First-principles data

Within r2SCAN+rVV10, non-crystalline Te0.4Ge0.3Se0.3 (remark: a learned potential made the glass) is found to have a mean Born effective charge (BEC) on germanium atoms of 2.31 e, a mean Born effective charge (BEC) on selenium atoms of -1.59 e and a mean Born effective charge (BEC) on tellurium atoms of -0.53 e.

non-crystalline SiCaOxNy (Si:Ca = 61:39, O:N = 55:45) was studied in r2SCAN+rVV10 (remark: a learned potential made the glass), where its mean Born effective charge (BEC) on calcium atoms equals 2.39 e, its mean Born effective charge (BEC) on nitrogen atoms equals -2.29 e, its mean Born effective charge (BEC) on oxygen atoms equals -1.97 e and its mean Born effective charge (BEC) on silicon atoms equals 3.03 e.